{"compound": "BeS(110) grown on rhombohedral GeTe(11-20)", "method": "r²SCAN+rVV10 with HSE06 band edges", "valence band lineup (film measured from the substrate) [eV]": -2.21, "conduction band lineup (film measured from the substrate) [eV]": 1.16}
{"compound": "Si3Ge(210) [diamond structure (310)] grown on tetragonal PbTiO3(100)", "method": "r²SCAN+rVV10 with HSE06 band edges", "valence band lineup (film measured from the substrate) [eV]": 2.33, "conduction band lineup (film measured from the substrate) [eV]": 0.293}
{"compound": "F-43m GaAs(110) on R-3m Sr2NBr(10-14)", "method": "r²SCAN+rVV10 with HSE06 band edges", "valence band lineup (film measured from the substrate) [eV]": 0.564, "conduction band lineup (film measured from the substrate) [eV]": -1.01}
{"compound": "GaAs(110) grown on LaGaO3(100)", "method": "r²SCAN+rVV10 with HSE06 band edges", "valence band lineup (film measured from the substrate) [eV]": 3.96, "conduction band lineup (film measured from the substrate) [eV]": -0.239}
{"compound": "F-43m InP(100) on P-4m2 AlInAs2(001) [zincblende (100)], fit 4", "method": "HSE", "remark": "not checked against measurements", "valence band lineup (film measured from the substrate) [eV]": -0.23, "conduction band lineup (film measured from the substrate) [eV]": -0.25}
{"compound": "NaNO3(10-11) grown on BiGaO3(001)", "method": "r²SCAN+rVV10 with HSE06 band edges", "valence band lineup (film measured from the substrate) [eV]": -1.68, "conduction band lineup (film measured from the substrate) [eV]": 0.51}
{"compound": "Sb2Se3(101) grown on CuGaSe2(110)", "method": "r²SCAN+rVV10 with HSE06 band edges", "valence band lineup (film measured from the substrate) [eV]": -0.642, "conduction band lineup (film measured from the substrate) [eV]": -0.665}
{"compound": "ZnIn2Se4(100) grown on Ba2ZnN2(001)", "method": "r²SCAN+rVV10 with HSE06 band edges", "valence band lineup (film measured from the substrate) [eV]": -1.65, "conduction band lineup (film measured from the substrate) [eV]": -1.01}
{"compound": "P-4m2 AlGaAs2(112) [zincblende (110)] on Fd-3m MgAl2O4(110)", "method": "r²SCAN+rVV10 with HSE06 band edges", "valence band lineup (film measured from the substrate) [eV]": 3.90, "conduction band lineup (film measured from the substrate) [eV]": -1.62}
{"compound": "CuInSe2(101) grown on MgGeAs2(101), fit 2", "method": "r²SCAN+rVV10 with HSE06 band edges", "remark": "this method missed its lab check", "valence band lineup (film measured from the substrate) [eV]": -0.50, "conduction band lineup (film measured from the substrate) [eV]": -1.27}
{"compound": "BiGaO3(100) grown on Sc2O3(100)", "method": "r²SCAN+rVV10 with HSE06 band edges", "valence band lineup (film measured from the substrate) [eV]": 1.51, "conduction band lineup (film measured from the substrate) [eV]": -1.24}
{"compound": "YN(100) grown on Sr3GeO(010), fit 3", "method": "r²SCAN+rVV10 with HSE06 band edges", "valence band lineup (film measured from the substrate) [eV]": -1.57, "conduction band lineup (film measured from the substrate) [eV]": -1.17}
{"compound": "Ag2BaSnSe4(010) grown on As2Te3(001)", "method": "r²SCAN+rVV10 with HSE06 band edges", "valence band lineup (film measured from the substrate) [eV]": -0.15, "conduction band lineup (film measured from the substrate) [eV]": 0.06}
{"compound": "TlErS2(0001) grown on CaF2(111)", "method": "r²SCAN+rVV10 with HSE06 band edges", "remark": "4f levels left out", "valence band lineup (film measured from the substrate) [eV]": 5.70, "conduction band lineup (film measured from the substrate) [eV]": -1.98}
{"compound": "AgInS2(110) grown on ZnSnP2(110)", "method": "r²SCAN+rVV10 with dielectric-dependent hybrid r²SCAN band edges", "remark": "not checked against measurements", "valence band lineup (film measured from the substrate) [eV]": -0.66, "conduction band lineup (film measured from the substrate) [eV]": -0.68}
{"compound": "F-43m CdSe(100) on I-42d CdSnAs2(100), fit 3", "method": "HSE", "remark": "not checked against measurements", "valence band lineup (film measured from the substrate) [eV]": -1.28, "conduction band lineup (film measured from the substrate) [eV]": -0.08}